Compound  Space group  Theory  Reuss bulk modulus at 300 K by a learned potential [GPa]
Y3Os  Pnma  a learned potential, Reuss's bound at 300 K, on a structure that the potential relaxed and DFT didn't  68.3
Tm4IrHg3  P4/mmm  a learned potential, Reuss's bound at 300 K, on a structure that the potential relaxed and DFT didn't  85.9
LiBaSb  P63/mmc  PET-OMAD, Reuss's bound at 300 K (on a structure that the potential relaxed and DFT didn't)  25
MgIn  P4/mmm  PET-OMAD, Reuss's bound at 300 K (on a structure that the potential relaxed and DFT didn't)  20
CrAsO4  P-421m  PET-OMat, Reuss's bound at 300 K (on a structure that the potential relaxed and DFT didn't)  171
Gd3TiBi5  P63/mcm  a learned potential, Reuss's bound at 300 K, on a structure that the potential relaxed and DFT didn't  64.2
Pt2AlSbO8  Imm2  a learned potential, Reuss's bound at 300 K, on a structure that the potential relaxed and DFT didn't  244.1
Zr3B4C  R-3m  a learned potential, Reuss's bound at 300 K, on a structure that the potential relaxed and DFT didn't  237
Lu3MnPd8Sn4  Pm-3m  a learned potential, Reuss's bound at 300 K, on a structure that the potential relaxed and DFT didn't  126
BaRhSi3  I4mm  PET-OMat, Reuss's bound at 300 K, on a structure that the potential relaxed and DFT didn't  93
Zr2MoAl  Fm-3m  PET-OMAD, Reuss's bound at 300 K (on a structure that the potential relaxed and DFT didn't)  125
Na4MgBi2  R3m  PET-OMAD, Reuss's bound at 300 K (on a structure that the potential relaxed and DFT didn't)  19
ThIrB2  Pnma  PET-MAD, Reuss's bound at 300 K, on a structure that the potential relaxed and DFT didn't  179.6
ordered Hf0.5Ti0.5Re  Fm-3m  PET-OMAD, Reuss's bound at 300 K (on a structure that the potential relaxed and DFT didn't)  205
TiTaOs2  Fm-3m  PET-OMAD, Reuss's bound at 300 K (on a structure that the potential relaxed and DFT didn't)  253